Computed values

We ran HISS on monoclinic ordered Mg₀.₅Hg₀.₅Se₀.₁₂₅S₀.₁₂₅Te₀.₇₅ in Cm (remark: doubtful: it includes the strain energy of another functional's geometry) and found that its excess enthalpy over a mechanical mixture of P3m1 Mg₂Hg₂STe₃ and P3m1 Mg₂Hg₂SeTe₃ is -0.072 meV per atom.